| formula | space group | functional | result |
|---|---|---|---|
| SrMgPt<sub>2</sub>Ge<sub>2</sub> | P-3m1, #164 | DFT-r2SCAN | ε<sub>2</sub> at 3 eV excluding the intraband (Drude) term 10; ε<sub>2</sub> at 5 eV excluding the intraband (Drude) term 6.0 |
| PtCu<sub>4</sub>Au | Pmmm, #47 | DFT-r2SCAN | ε<sub>2</sub> at 3 eV excluding the intraband (Drude) term 9.0; ε<sub>2</sub> at 5 eV excluding the intraband (Drude) term 5.5 |
| La<sub>2</sub>Zn<sub>2</sub>Al<sub>3</sub> | C2/m, #12 | DFT-r2SCAN | ε<sub>2</sub> at 0.5 eV excluding the intraband (Drude) term 54; ε<sub>2</sub> at 0.75 eV excluding the intraband (Drude) term 38; ε<sub>2</sub> at 1 eV excluding the intraband (Drude) term 35; ε<sub>2</sub> at 1.25 eV excluding the intraband (Drude) term 30; ε<sub>2</sub> at 1.5 eV excluding the intraband (Drude) term 29; ε<sub>2</sub> at 2 eV excluding the intraband (Drude) term 27 |
| NiPo<sub>2</sub> | P-3m1, #164 | r2SCAN+rVV10 | ε<sub>2</sub> at 3 eV excluding the intraband (Drude) term 11; ε<sub>2</sub> at 5 eV excluding the intraband (Drude) term 5.2 |
| Ag<sub>3</sub>GaAl<sub>2</sub> | Pmmn, #59 | DFT-r2SCAN | ε<sub>2</sub> at 3 eV excluding the intraband (Drude) term 13; ε<sub>2</sub> at 5 eV excluding the intraband (Drude) term 3.3 |
| Mg8Ag6In | R-3 | DFT-r2SCAN | ε<sub>2</sub> at 3 eV excluding the intraband (Drude) term 8.8; ε<sub>2</sub> at 5 eV excluding the intraband (Drude) term 2.3 |
| PtSn<sub>5</sub> | I4/mcm, #140 | DFT-r2SCAN | ε<sub>2</sub> at 3 eV excluding the intraband (Drude) term 15; ε<sub>2</sub> at 5 eV excluding the intraband (Drude) term 5.0 |
| Ti<sub>5</sub>As<sub>3</sub>N | P6<sub>3</sub>/mcm, #193 | DFT-r2SCAN | ε<sub>2</sub> at 0.5 eV excluding the intraband (Drude) term 62; ε<sub>2</sub> at 0.75 eV excluding the intraband (Drude) term 47; ε<sub>2</sub> at 1 eV excluding the intraband (Drude) term 38; ε<sub>2</sub> at 1.25 eV excluding the intraband (Drude) term 38; ε<sub>2</sub> at 1.5 eV excluding the intraband (Drude) term 29; ε<sub>2</sub> at 2 eV excluding the intraband (Drude) term 17 |
| ScAg4Sn | P6/mmm | DFT-r2SCAN | ε<sub>2</sub> at 3 eV excluding the intraband (Drude) term 11; ε<sub>2</sub> at 5 eV excluding the intraband (Drude) term 5.5 |
| Pd<sub>5</sub>Cu<sub>5</sub>B<sub>2</sub> | F-43m, #216 | DFT-r2SCAN | ε<sub>2</sub> at 0.5 eV excluding the intraband (Drude) term 107; ε<sub>2</sub> at 0.75 eV excluding the intraband (Drude) term 39; ε<sub>2</sub> at 1 eV excluding the intraband (Drude) term 43; ε<sub>2</sub> at 1.25 eV excluding the intraband (Drude) term 38; ε<sub>2</sub> at 1.5 eV excluding the intraband (Drude) term 36; ε<sub>2</sub> at 2 eV excluding the intraband (Drude) term 20 |
| Mg<sub>2</sub>Rh<sub>2</sub>Ga<sub>3</sub> | C2/m, #12 | DFT-r2SCAN | ε<sub>2</sub> at 0.5 eV excluding the intraband (Drude) term 69; ε<sub>2</sub> at 0.75 eV excluding the intraband (Drude) term 46; ε<sub>2</sub> at 1 eV excluding the intraband (Drude) term 36; ε<sub>2</sub> at 1.25 eV excluding the intraband (Drude) term 26; ε<sub>2</sub> at 1.5 eV excluding the intraband (Drude) term 18; ε<sub>2</sub> at 2 eV excluding the intraband (Drude) term 13 |
| Hf<sub>2</sub>Rh<sub>2</sub>Au | P4/mbm, #127 | DFT-r2SCAN | ε<sub>2</sub> at 3 eV excluding the intraband (Drude) term 14; ε<sub>2</sub> at 5 eV excluding the intraband (Drude) term 12 |